Simulation summary

Q: What does GGA-PBEsol give for SnSi3 [P-4m2]?
A: The unit cell volume is 186.3 Å³ and the number of formula units Z is 2.

Q: What does r²SCAN give for Rh6Sn5Bi [P21/m]?
A: The volume of the unit cell (24 atoms) is 457.2 Å³.

Task: estimate the SCAN0 result for AgAlGeSe2S2 [C2].
Answer: unit cell volume (Z = 2) 327.5 Å³

Q: What does PET-OMAD-S (machine-learned potential) give for ZnGaSnAs3 [Imm2]?
A: The conventional cell volume (Z = 2) is 291.7 Å³.

Q: What does r2SCAN+rVV10 give for Ti12SnPb3 [Imm2]?
A: The volume of the unit cell (32 atoms) is 577.9 Å³.

Q: What does r²SCAN give for BaZrB2O6 [C2]?
A: The volume of the conventional unit cell (Z = 4) is 442.8 Å³.

Q: What does HSE give for orthorhombic Sr2Ge?
A: The volume of the unit cell (Z = 4) is 407.2 Å³.

Task: estimate the MACE-MPA-0 (machine-learned potential) result for HfZr3O8 [P-4m2].
Answer: unit cell volume 139.8 Å³ and number of formula units Z 1

Task: estimate the TM result for Fe2ZnSi [P4/mmm].
Answer: cell volume (4 atoms) 43.82 Å³ and volume per atom 10.95 Å³

Task: estimate the r²SCAN result for Y2InAs2 [P4/nmm].
Answer: unit cell volume 246.1 Å³ and number of atoms in the cell 10

Q: What does r2SCAN+rVV10 give for CaSO4 [I-42m]?
A: The cell volume V is 147.7 Å³ and the number of formula units Z is 2.

Q: What does r²SCAN give for Cs2BaOsO6 [Fm-3m]?
A: The volume of the unit cell (Z = 4) is 731.2 Å³ and the volume per atom is 18.28 Å³.